Computed values

Task: estimate the the Boltzmann equation for a metal (on r2SCAN's electron-phonon coupling, with PBEsol's spin-orbit correction) result for ReB2-type tungsten diboride (spin-orbit: if heavy).
Answer: resistivity due to electron-phonon scattering at room temperature 13.26 μΩ-cm, electrical resistivity due to phonon scattering at room temperature in the direction of highest conductivity (r²SCAN plus any spin-orbit coupling correction) 7.65 μΩ-cm, r2SCAN electrical resistivity anisotropy ratio (max/min, including any SOC correction) 2.74, electron mean free path λ at room temperature (r2SCAN, with any SOC correction) 23.4 nm, r2SCAN Drude scattering time τ of electrons at room temperature, including any SOC correction 37.3 fs and r2SCAN square-wire resistivity ρ (w = 8 nm, T = 300 K, any SOC correction included) 21.5 μΩ-cm

Q: What does phonons alone in r2SCAN, at 300 K give for scandium digermanide (Cmcm) (spin-orbit: if heavy)?
A: The resistivity due to electron-phonon scattering at room temperature is 19.28 μΩ-cm and the electron mean free path λ at room temperature (r2SCAN, with any SOC correction) is 6.9 nm.